At the DFT-r2SCAN level, Co8Ga7Ge5 (P1) shows a unit cell volume (20 atoms) of 268.8 Å³.
At the DFT-r2SCAN level, La2NiIr2 (Immm) shows a unit cell volume of 210.1 Å³ and a number of atoms in the cell of 10.
According to DFT-PBEsol, W4GeSi7 (Imm2) has a unit cell volume of 325.7 Å³ and a number of formula units Z of 2.
According to DFT-PBEsol, rock-salt SSr (Fm-3m) has a unit cell volume (Z = 4) of 212.8 Å³.
At the DFT-r2SCAN level, P2S6Zr (P42/m) shows a unit cell volume of 441.4 Å³ and a number of atoms in the cell of 18.
According to DFT-PBEsol, pyrite-type IrTe2 has a unit cell volume of 268.9 Å³ and a number of formula units Z of 4.
According to r2SCAN+rVV10, MgZrTe3 (C2/m) has a unit cell volume (Z = 4) of 591.2 Å³ and a volume per atom of 29.56 Å³.
According to r2SCAN+U+rVV10, Cl6CrNiTl (P312) has a unit cell volume of 232.1 Å³ and a number of formula units Z of 1.
At the DFT-r2SCAN level, B2 ClK (Pm-3m) shows a unit cell volume (Z = 1) of 53.50 Å³ and a volume per atom of 26.75 Å³.
According to DFT-r2SCAN, Pt7Ta6 (R-3m) has a unit cell volume (hexagonal axes, Z = 3) of 645.5 Å³.
According to DFT-HSE06, CuGa3Ge2Mg3 (P-62m) has a unit cell volume (Z = 1) of 159.1 Å³.
According to r2SCAN+rVV10, CdS4Sb2 (C2/m) has a unit cell volume of 376.9 Å³ and a number of atoms in the cell of 14.
At the DFT-HSE06 level, BrCl5N2Y4 (Cm) shows a unit cell volume of 593.2 Å³ and a number of formula units Z of 2.
According to rev-vdW-DF2, SSeSi (Cmmm) has a unit cell volume (12 atoms) of 294.0 Å³.
At the DFT-HSE06 level, Ru2Y3Zn4 (C2/m) shows a unit cell volume (18 atoms) of 353.6 Å³.
At the DFT-r2SCAN level, Nb2Ta5Te (P21/c) shows a unit cell volume of 669.1 Å³ and a number of atoms in the cell of 32.
At the DFT-HSE06 level, CdHg5S6 (P31m) shows a unit cell volume (Z = 1) of 310.8 Å³ and a volume per atom of 25.90 Å³.
According to r2SCAN+rVV10, K2PPt (Cmcm) has a unit cell volume of 405.3 Å³ and a number of formula units Z of 4.
According to DFT-r2SCAN, Ge3O24P6Sr2Zn (P1) has a unit cell volume (Z = 1) of 441.7 Å³.
At the DFT-r2SCAN level, CCrHfTi (P4mm) shows a unit cell volume of 113.8 Å³ and a number of atoms in the cell of 8.
At the r2SCAN+D3(BJ)-ATM level, wurtzite HgSe shows a unit cell volume of 116.8 Å³ and a number of formula units Z of 2.
At the DFT-r2SCAN level, RbS4TaTl2 (Ama2) shows a unit cell volume (32 atoms) of 968.0 Å³ and a volume per atom of 30.25 Å³.
At the DFT-r2SCAN level, BaCoCm2S5 (I4/mcm) shows a unit cell volume (36 atoms) of 815.4 Å³.
At the DFT-r2SCAN level, BeAlB2 (P3m1) shows a unit cell volume of 37.64 Å³, a number of formula units Z of 1 and a volume per atom of 9.410 Å³.